{"compound": "Li2Te2O5", "space_group": "Pbcn, orthorhombic", "system": "(210) facet", "method": "r²SCAN", "surface energy per unit area [J m-2]": 0.25}
{"compound": "LaRuAl4", "space_group": "Pmma, orthorhombic", "method": "r²SCAN", "lanthanum 5d occupation number per atom": 2.3, "DOS-weighted average of E − EF over occupied La 5d states [eV]": -2.20, "lanthanum 4f occupation number per atom": 0.2, "DOS-weighted average of E − EF over occupied La 4f states [eV]": -1.24, "ruthenium 4d occupation number per atom": 7.7, "DOS-weighted average of E − EF over occupied Ru 4d states [eV]": -2.46}
{"compound": "MoP3O9", "space_group": "Cc, monoclinic", "method": "r2SCAN+U", "energy above the ground-state hull [meV per atom]": 0.0, "mass density [g cm⁻³]": 3.24}
{"compound": "Ni3Pt3Sn2", "space_group": "Pmmm", "method": "r²SCAN", "average Bader volume of Ni [Å³]": 11.5, "average Bader volume of Pt [Å³]": 17.9, "average Bader volume of Sn [Å³]": 14.2}
{"compound": "P63/mmc Ti2AlC(0001) on I-42d MgSiAs2(110)", "method": "r2SCAN+rVV10", "remark": "this method failed a lab check: work of separation", "work of separation per unit area [J m-2]": 3.10}
{"compound": "CaNiAu", "space_group": "Imma", "method": "r²SCAN", "Ni quadrupolar coupling magnitude [MHz]": 9.39, "highest Ni NQR frequency [MHz]": 5.27}
{"compound": "NaCl-type BaO", "expt.": "formation enthalpy -553.5 kJ/mol (NaCl type, 298 K)", "method": "r²SCAN", "enthalpy of formation [eV per atom]": -2.76}
{"compound": "Ti2Ni9In", "space_group": "P4/mmm, tetragonal", "method": "r²SCAN", "average QTAIM charge of Ti [e]": 1.45, "average QTAIM charge of Ni [e]": -0.38, "average QTAIM charge of In [e]": 0.54}
{"compound": "CuZn2AlS4", "space_group": "I-42m, tetragonal", "system": "V_S", "method": "r2SCAN with HSE06 band edges", "number of singly occupied orbitals in the +2 charge state": 0.00, "number of singly occupied orbitals in the 0 charge state": 0.00, "number of singly occupied orbitals in the -1 charge state": 1, "number of singly occupied orbitals in the -2 charge state": 0.00}
{"compound": "WO3(001) with a Pt(110) overlayer, fit 2", "method": "r2SCAN+rVV10 with HSE06 band edges", "remark": "this method failed a lab check: a barrier's change between two metals on one substrate", "n-type Schottky barrier height [eV]": -0.398, "p-type Schottky barrier height [eV]": 2.06}
{"compound": "Rh3CuAl4", "space_group": "P4/mmm, tetragonal", "method": "HSE06", "enthalpy of formation [eV per atom]": -1.08}
{"compound": "Ag2BeSiS4", "space_group": "I-4", "method": "r²SCAN", "remark": "without LO-TO splitting", "maximum zone-center phonon frequency (no LO-TO splitting) [1/cm]": 522}
{"compound": "Pt(100)/LuMg(100) stack", "method": "r2SCAN+rVV10", "work of separation per unit area [J m-2]": 5.51, "shortest film–substrate distance [angstrom]": 2.49, "Φ(Pt) − Φ(LuMg) [eV]": 2.60}
{"compound": "AlCl3", "space_group": "R-3, rhombohedral", "method": "r2SCAN+D3(BJ)", "remark": "without LO-TO splitting", "maximum zone-center phonon frequency (no LO-TO splitting) [1/cm]": 449}
{"compound": "MgZnSe2", "space_group": "P3m1, trigonal", "system": "Li_Mg, growth conditions giving the lowest defect formation energy", "method": "r2SCAN+rVV10 with HSE06 band edges", "remark": "further charges may be stable", "energy of formation for net charge +1 with the electron chemical potential at the VBM [eV]": 1.45, "energy of formation for net charge 0 with the electron chemical potential at the VBM [eV]": 1.01, "energy of formation for net charge -1 with the electron chemical potential at the VBM [eV]": 1.57}
{"compound": "SrMoF5", "space_group": "C2/c, monoclinic", "method": "r2SCAN+U", "antiferromagnetic-to-paramagnetic transition temperature [K]": 0.81, "magnetic transition temperature (MFA) [K]": 2.5, "ΘCW [K]": -2.1, "spin wave (SW) bandwidth WSW [meV]": 0.48, "max. magnon speed [km s⁻¹]": 0.22, "slowest magnon speed [km s⁻¹]": 0.05}